Simulation summary

At the HSE06 level, interstitial H in a-Hf–Si–O (16.7 at.% Hf, 16.7 at.% Si and 66.7 at.% O) (remark: this method failed its lab check; a learned potential made the glass; the carrier often lies away from the defect) shows a σ[ε(+1/0)] over sites, level referenced to the VBM of 0.28 eV and a σ[ε(0/-1)] over sites, level referenced to the VBM of 0.38 eV.